First-principles data

r²SCAN run on monoclinic La4Rh2Ag5 (P2/m, no. 10) finished: Ag–Ag nearest-neighbor distance = 2.78 Å, NN La–Rh separation = 2.79 Å, NN Rh–Ag separation = 2.82 Å
r²SCAN run on La2AuZn (Fm-3m) finished: NN La–Au separation = 3.26 Å, NN La–Zn separation = 3.26 Å
r²SCAN run on Sr4Zn3F14 (P-62m) finished: NN Zn–F separation = 1.96 Å, NN Sr–F separation = 2.48 Å
r²SCAN run on VCrAlC (P-6m2) finished: NN Cr–C separation = 1.98 Å, NN V–C separation = 2.01 Å, NN Cr–Al separation = 2.68 Å, NN V–Al separation = 2.72 Å
r²SCAN+rVV10 run on tetragonal Sr2SnBi2 (P4/mbm, no. 127) finished: Bi–Bi nearest-neighbor distance = 3.14 Å, NN Sn–Bi separation = 3.31 Å, NN Sr–Bi separation = 3.34 Å
r²SCAN+U run on LiGaVO4 (C2/m) finished: NN V–O separation = 1.89 Å, NN Ga–O separation = 1.95 Å, NN Li–O separation = 1.96 Å
r²SCAN run on skutterudite CeFe4As12 finished: NN Fe–As separation = 2.34 Å, NN Ce–As separation = 3.12 Å
r²SCAN+rVV10 run on monoclinic C6H11N9O10 (P21, no. 4) finished: NN H–O separation = 1.02 Å, NN C–H separation = 1.08 Å, NN O–N separation = 1.21 Å, NN C–O separation = 1.23 Å, NN C–N separation = 1.29 Å, N–N nearest-neighbor distance = 1.35 Å